Crystal, Symmetry, Functional, Lowest Ce³⁺ 4f–5d absorption energy [eV], Photon energy of Ce(III) 5d-4f luminescence [eV]
orthorhombic AlN3SiSr, "Pmc21, #26", "r2SCAN+U ΔSCF, scaled to measurement", 2.68, 2.26